First-principles data

rev-vdW-DF2 predicts that Zr2WSi2 [P4/mbm] has a unit-cell volume of 169.7 Å³ and a number of atoms in the cell of 10.

PBEsol gives CaTh31 [Pm-3m] a unit cell volume of 973.4 Å³, a number of formula units Z of 1 and a volume per atom of 30.42 Å³.

GFN1-xTB (tight binding) predicts that Hg1 Pb4 Se4 Te1 [I4mm] has a cell volume of 528.8 Å³, a number of atoms in the cell of 20 and a volume per atom of 26.44 Å³.

PBEsol predicts that CsYbF3 [Pm-3m] has a conventional cell volume of 85.58 Å³, a number of formula units Z of 1 and a volume per atom of 17.12 Å³.